Calculated properties

CdZnAs2O7 in Cc, no. 9 was studied in r2SCAN meta-GGA, where its directional harmonic mean hole mass ⟨1/m_h*⟩⁻¹ equals 1.506 m₀ and its maximum zone-centre vibrational frequency of the computational cell equals 952.1 cm⁻¹. Within r2SCAN meta-GGA, ScZrTa2C4 in I4/mmm is found to have a DOS at the Fermi level of 0.19 per eV per atom. Rb3CsGe2Cl6Br2 in Amm2, no. 38 was studied in DFT-LDA (remark: doubtful: it includes the strain energy of another functional's geometry), where its formation energy referenced to the I4mm phases of Cs2GeCl3Br and Rb2GeCl3Br equals 1.880 meV atom⁻¹. the Hf-Zr-Co-Sn compound HfZr2Co6Sn3 in Immm, no. 71 was studied in r2SCAN meta-GGA, where its lowest zone-center optical phonon frequency (negative if imaginary) equals 110.3 cm⁻¹. Electrons in AlTaO4 in Pnc2 was studied in r2SCAN + spin-orbit coupling (remark: The electrons are so heavy that they may hop rather than move in bands, which the calculation assumes), where its (S²σ/τ)_max at T = 300 K equals 16 ×10¹⁰ W/(m K² s), its (S²σ/τ)_max at T = 600 K equals 19 ×10¹⁰ W/(m K² s) and its (S²σ/τ)_max at T = 900 K equals 18 ×10¹⁰ W/(m K² s). Mn2Cu2Eu3Ba2O12 in I4/mmm, no. 139 was studied in r2SCAN+U, where its total magnetic moment per atom equals 0.0 μB/atom. Within r2SCAN meta-GGA, the Co-Rh-Pt compound CoRh4Pt5 in Pmmm, no. 47 is found to have an elastic constant C44 of 123 GPa, an elastic constant C55 of 59.2 GPa and an elastic constant C66 of 132 GPa. Sr3Pd4As4 in Immm was studied in r2SCAN meta-GGA, where its mean Bader effective charge Q_B of Sr equals 1.43 e, its mean Bader effective charge Q_B of Pd equals -0.48 e and its mean Bader effective charge Q_B of As equals -0.60 e. B replacing C (BC) in 21R-carborundum (site 3a at 0 0 0.04) was studied in r2SCAN with HSE06 band edges, where its zero-phonon line for electron capture in charge state 0 equals 1.66 eV, its reorganisation energy λ for electron capture by a centre of charge 0 equals 0.34 eV, its average vibrational quantum for electron capture by a centre of charge 0 equals 92 meV, its HR factor S, lower limit (e⁻ capture, charge state 0) equals 3.7, its classical nonradiative multiphonon (NMP) barrier for electron capture in charge state 0 equals 1.30 eV and its vertical emission energy for radiative electron capture by the 0 state equals 1.32 eV. Within r2SCAN meta-GGA, a neutral vacancy on the Tb sublattice (VTb) in terbium disulfide in P21/c, no. 14 (Tb-rich) is found to have a ΔE_f of 7.2 eV. La2Rh3Si in R-3m was studied in r2SCAN meta-GGA, where its lanthanum 5d density of states at the Fermi energy per eV per lanthanum atom equals 0.38, its lanthanum 4f density of states at the Fermi energy per eV per lanthanum atom equals 0.074, its rhodium 4d density of states at the Fermi energy per eV per rhodium atom equals 0.32 and its silicon 3p density of states at the Fermi energy per eV per silicon atom equals 0.36. Within r2SCAN meta-GGA, the Ag-Au-Ga compound AgAuGa in P-6m2, no. 187 is found to have a K_0 of 104 GPa. Pd on Sn's site in rutile SnO2 in P42/mnm was studied in HSE06 hybrid DFT (remark: further charges may be stable), where its E(+/0) - E_VBM equals 0.19 eV, its E_CBM - E(+/0) equals 2.65 eV, its E(0/−) - E_VBM equals 2.84 eV and its E_CBM - E(0/−) equals 0.00 eV. Within r2SCAN meta-GGA, Na4CaPbIn2SeS7 in Pm is found to have a ΔH_f of -1.1 eV atom⁻¹. Within HSE06 hybrid DFT, SiSe2 in I-4 is found to have a calculated lowest direct bandgap of 3.55 eV, a ρ of 2.24 g/cm^3 and an energy relative to competing phases of 14 meV atom⁻¹. Experiment gives SiSe2 (Ibam) a density of 3.65 g/cm³. Y2C2Se in C2/c was studied in r2SCAN meta-GGA, where its ε_2 at 3 eV excluding the intraband (Drude) term equals 7.3 and its ε_2 at 5 eV excluding the intraband (Drude) term equals 6.1.